Simulation summary

Within GGA-PBEsol, tetragonal yttrium dicarbide [#139] is found to have a conventional cell volume of 80.76 Å³ and a number of atoms in the cell of 6. MgYRh [#62] was studied in SevenNet-0 (machine-learned potential), where its unit-cell volume equals 251.7 Å³ and its number of atoms in the cell equals 12.